| Formula | Symmetry | System | Functional | Result |
|---|---|---|---|---|
| Mg2HgTe3 | Cc, no. 9 | T/K = 300 | r²SCAN+rVV10 | κ_L 1.2 W/m-K; k_L (no isotope scattering) 1.2 W/m-K; phonon thermal conductivity κ_ph in grains of size 100 nm 0.70 W/m-K; lattice thermal diffusivity 0.99 mm²/s; C_V/V 1.17 MJ/(m³ K); specific-heat-weighted anharmonic phonon linewidth in percent of frequency 2.8 |
| alpha-ruthenium tetraphosphide | P21/c, no. 14 | T/K = 600 | DFT-r2SCAN | κ_L 9.9 W/m-K; k_L (no isotope scattering) 10 W/m-K; phonon thermal conductivity κ_ph in grains of size 100 nm 6.7 W/m-K; lattice thermal diffusivity 3.9 mm²/s; C_V/V 2.52 MJ/(m³ K); specific-heat-weighted anharmonic phonon linewidth in percent of frequency 1.1 |
| CaAl2SiN4 | Pmn21 | at 600 K | DFT-r2SCAN | κ_L,a 16 W/m-K; lattice thermal conductivity along the b axis 10 W/m-K; c-axis lattice thermal conductivity 16 W/m-K |
| MgZnZrO4 | Imma, no. 74 | T/K = 300 | DFT-r2SCAN | κ_L,a 9.8 W/m-K; lattice thermal conductivity along the b axis 12 W/m-K; c-axis lattice thermal conductivity 8.6 W/m-K |
| La3SiN4F | Pnma, no. 62 | T/K = 600 | DFT-r2SCAN | κ_L 1.5 W/m-K; k_L (no isotope scattering) 1.5 W/m-K; phonon thermal conductivity κ_ph in grains of size 100 nm 1.4 W/m-K; lattice thermal diffusivity 0.58 mm²/s; C_V/V 2.61 MJ/(m³ K); specific-heat-weighted anharmonic phonon linewidth in percent of frequency 6.1 |
| stannite-type Cu2FeGeSe4 | - | T/K = 300 | DFT-r2SCAN | κ_L,a 7.1 W/m-K; lattice thermal conductivity along the b axis 7.1 W/m-K; c-axis lattice thermal conductivity 6.3 W/m-K |
| La2CoGaO6 | R-3 | at 600 K | r²SCAN+U | κ_L,a 1.8 W/m-K; lattice thermal conductivity along the b axis 1.8 W/m-K; c-axis lattice thermal conductivity 2.1 W/m-K |
| calcite-type aluminum orthoborate | R-3c, no. 167 | T/K = 600 | DFT-r2SCAN | κ_L,a 20 W/m-K; lattice thermal conductivity along the b axis 20 W/m-K; c-axis lattice thermal conductivity 18 W/m-K |
| Sr3Ta2O8 | C2/c, no. 15 | T/K = 300 | DFT-r2SCAN | κ_L 4.0 W/m-K; k_L (no isotope scattering) 4.0 W/m-K; phonon thermal conductivity κ_ph in grains of size 100 nm 2.6 W/m-K; lattice thermal diffusivity 1.9 mm²/s; C_V/V 2.14 MJ/(m³ K); specific-heat-weighted anharmonic phonon linewidth in percent of frequency 2.5 |
| MnP2O7 | P21 | at 300 K | r²SCAN+U | κ_L 5.2 W/m-K; k_L (no isotope scattering) 5.2 W/m-K; phonon thermal conductivity κ_ph in grains of size 100 nm 3.7 W/m-K; lattice thermal diffusivity 2.4 mm²/s; C_V/V 2.15 MJ/(m³ K); specific-heat-weighted anharmonic phonon linewidth in percent of frequency 1.4 |
| Sr5As4 | Cmce, no. 64 | T/K = 600 | r²SCAN+rVV10 | κ_L 0.94 W/m-K; k_L (no isotope scattering) 0.94 W/m-K; phonon thermal conductivity κ_ph in grains of size 100 nm 0.84 W/m-K; lattice thermal diffusivity 0.68 mm²/s; C_V/V 1.39 MJ/(m³ K); specific-heat-weighted anharmonic phonon linewidth in percent of frequency 4.9 |
| ilmenite-type ZnMnO3 | - | T/K = 300 | r²SCAN+U | κ_L 11 W/m-K; k_L (no isotope scattering) 11 W/m-K; phonon thermal conductivity κ_ph in grains of size 100 nm 6.4 W/m-K; lattice thermal diffusivity 3.5 mm²/s; C_V/V 3.13 MJ/(m³ K); specific-heat-weighted anharmonic phonon linewidth in percent of frequency 1.4 |